Computed values

Compound  Space group  System  Theory  Electronic heat capacity coefficient γ [mJ/(mol K²)]
RhCo₃Ag₃Cu  P4̄m2  (110) in-plane biaxial strain of -2.25%  PBEsol+DMFT  181.12